First-principles data

Crystal, Space group, System, Theory, Remark, Result
MgHgSe2, P-4m2, hole trapped by its own lattice distortion, r2SCAN+rVV10, no self-trapped carrier was found, trapping energy 0.00 eV
MgZn2-type W2Ni3Si, -, -, r²SCAN, -, magnetisation 0.25 T; spin polarisation at Fermi level -14 %
CuMoO4, I41md, -, r2SCAN+U, not an altermagnet, spin polarisation of a current along its best direction 0.00 %; largest altermagnetic splitting 0.00 eV; mean altermagnetic splitting 0.000 eV
K4CdP2, R-3m, -, r2SCAN+rVV10 shifted to the HSE06 gap, -, refractive index at long wavelengths 2.26; electronic permittivity 5.10; refractive index at 589 nm 2.72; birefringence at long wavelengths 0.568; birefringence at 589 nm 0.981; onset of direct absorption at 1 per μm 2.22 eV